Q: What does SCAN give for Ga4PN3 (P-43m)?
A: The unit cell volume (Z = 1) is 107.1 Å³ and the volume per atom is 13.39 Å³.

Task: estimate the PET-OMat-S (machine-learned potential) result for Sb (Fm-3m).
Answer: unit-cell volume 109.6 Å³ and number of atoms in the cell 4

Q: What does MS2 give for Na2HgSiSe4 (I-42m)?
A: The unit cell volume (Z = 2) is 446.3 Å³.

Task: estimate the HSE03 result for HfTaIn4 (P4/mmm).
Answer: cell volume 134.6 Å³, number of formula units Z 1 and volume per atom 22.43 Å³

Task: estimate the DFT-HSE06 result for SrSnO3 (R-3).
Answer: volume of the conventional unit cell (hexagonal axes, Z = 6) 441.7 Å³

Q: What does DFT-r2SCAN give for FeCoPd2Pt2 (Amm2)?
A: The volume of the unit cell is 169.0 Å³ and the number of atoms in the cell is 12.

Q: What does DFT-r2SCAN give for Ga2Cr5S8 (C2/m)?
A: The cell volume (30 atoms) is 568.2 Å³.

Task: estimate the r2SCAN+SOC result for Hf2In5 (P4/mbm).
Answer: cell volume V (14 atoms) 324.4 Å³ and volume per atom 23.17 Å³

Q: What does EAM (force field) give for TaW3 (Cmmm)?
A: The conventional cell volume is 130.3 Å³ and the number of atoms in the cell is 8.

Q: What does DFT-HSE06 give for KTaS4 (P1)?
A: The unit-cell volume is 370.0 Å³ and the number of formula units Z is 2.

Q: What does DFT-r2SCAN give for Ni2B (I4/mcm)?
A: The unit cell volume is 102.4 Å³ and the number of atoms in the cell is 12.

Task: estimate the AM05 result for B1 CdS.
Answer: cell volume V (8 atoms) 158.8 Å³